Calculations on Cd₂SnSe₃S (space group P1, No. 1) with HSE06 yield an a of 5.802 Å, a unit-cell parameter b of 5.826 Å, a lattice parameter c of 7.166 Å, a mass density of 5.097 g/cm³ and an avg. NN distance rNN of 2.512 Å. With r²SCAN, we obtain for SnIrO₄ (space group Cmmm, No. 65) a modulus of rigidity of 89.3 GPa, an E of 238 GPa, a Poisson ratio of 0.33, a mass density of 9.04 g/cm³, a bulk modulus of 228 GPa and a universal anisotropy factor AU of 3.0.